Calculated properties

Ti2WAl3 [Cmmm] by HSE06 → cell volume V (Z = 2) 187.0 Å³
Mg$_7$Se$_2$Te$_5$ [R3m] by PBEsol → cell volume (hexagonal axes, Z = 3) 1310 Å³
In$_2$AsSb [R$\bar{3}$m] by PET-OMAD-S (machine-learned potential) → volume of the conventional unit cell (hexagonal axes) 299.6 Å³, number of atoms in the cell 12, volume per atom 24.97 Å³
Ru$_4$GeSi$_3$ [R3] by PBEsol → unit-cell volume (hexagonal axes, 24 atoms) 316.8 Å³
AgZnNO4 [I-4] by HSE06 → volume of the unit cell (14 atoms) 177.4 Å³, volume per atom 12.67 Å³
Ti4CuC2Sb [P-6m2] by r2SCAN → volume of the conventional unit cell 111.0 Å³, number of formula units Z 1, volume per atom 13.87 Å³
NaYbSe$_2$ [P6$_3$/mmc] by PET-OMat-S (machine-learned potential) → unit-cell volume (Z = 2) 205.4 Å³
Pd2Ga [Pnma] by r²SCAN0 → volume of the unit cell (12 atoms) 173.2 Å³
CaY$_3$H$_6$ [R$\bar{3}$m] by r²SCANh → volume of the conventional unit cell (hexagonal axes, 30 atoms) 429.9 Å³, volume per atom 14.33 Å³
defect chalcopyrite manganese selenogallate by LDA → cell volume V 325.6 Å³, number of atoms in the cell 14
ZrNb$_2$N [P4/nmm] by r2SCAN → cell volume V 123.0 Å³, number of formula units Z 2, volume per atom 15.38 Å³
CsPbZrF$_7$ [Cmcm] by r2SCAN → unit cell volume 762.4 Å³, number of formula units Z 4
HfZrB$_2$ [P4/mmm] by PBEsol → conventional cell volume 56.13 Å³, number of formula units Z 1, volume per atom 14.03 Å³
Lu2ScNbO7 [Cmcm] by MACE-MPA-0 (machine-learned potential) → volume of the unit cell (Z = 4) 550.1 Å³
potassium monoxide [Fm$\bar{3}$m] by LDA → cell volume (Z = 4) 236.3 Å³
hafnium dioxide [Pca2$_1$] by BEEF-vdW → volume of the unit cell (Z = 4) 136.0 Å³, volume per atom 11.34 Å³